Computed values

- monoclinic Ca₂AgZnN (P2₁/m, #11): r2SCAN mean interband ε2 from 800 to 2500 nm 17
- tetragonal Ba₂Sc₂Bi₂S (I4/mmm, #139): HSE06 sizes of the largest moments within atomic spheres (Sc) 0.22 μB
- orthorhombic TiGeO₄ (Cmmm, #65): r2SCAN + SOC undoped conductivity over relaxation time (900 K) 0.00013 ×10¹⁸ per Ω m s
- amorphous Sb₂₅Ge₁₉Se₅₆: r2SCAN+rVV10 (remark: a learned potential made the glass) density 4.92 g/cm³
- YAB (yttrium aluminium borate) (R32, #155): r2SCAN isochoric specific heat at 298 K 0.715 J/(g K)
- Ca7In3N2 (Cmmm): r2SCAN energy of formation -0.79 eV per atom
- tetragonal La₂CoInSn (P4/mmm, #123): r2SCAN permittivity at 633 nm (ε1) 3.7, permittivity at 633 nm (ε2) 17
- trigonal In₃SeF₇ (P3m1, #156): HSE06 calculated band gap 3.88 eV
- Ba2Pd4InSb3 (P-4m2): r2SCAN density 8.03 g/cm³
- SnPb (P4/mmm): LAK density of states within about 0.4 eV of the Fermi level 0.497 states/eV per atom, shear modulus (Hill average) 8.33 GPa, Young's modulus (Hill average) 23.12 GPa, Poisson's ratio (Hill average) 0.388, longitudinal speed of sound in a polycrystal 2.340 km/s, transverse speed of sound in a polycrystal 1.001 km/s
- CrCoSi (Pnma): r2SCAN field gradient Vzz (Cr) -0.44 ×10²¹ V/m², field gradient's asymmetry (Cr) 0.28, quadrupole coupling size (Cr) 1.59 MHz, highest NQR line (Cr) 0.805 MHz, field gradient Vzz (Co) -1.75 ×10²¹ V/m², field gradient's asymmetry (Co) 0.31
- orthorhombic LaMgGaTe₄ (Pnma, #62): r2SCAN+rVV10 energy of formation -1.03 eV per atom
- amorphous Ta0.9B0.1O2.4 on Si: r2SCAN (remark: a learned potential made the glass; this method failed its lab check) insulator density 6.469 g/cm³, insulator's optical permittivity 3.810
- orthorhombic Ag₂SiTe₂Se (Cmc2₁, #36): HSEsol, of the electrons alone, at long wavelengths birefringence 0.177, refractive index 2.938
- orthorhombic MnAl₂WO₈ (Cmmm, #65): r2SCAN+U elastic constant (C11) 650 GPa, elastic constant (C12) 31.2 GPa, elastic constant (C13) 103 GPa, elastic constant (C22) 341 GPa, elastic constant (C23) 162 GPa, elastic constant (C33) 516 GPa
- tetragonal Ga₂SiS (I4̄2d, #122), +2% uniaxial strain along [100]: r2SCAN volume 21.7 Å³ per atom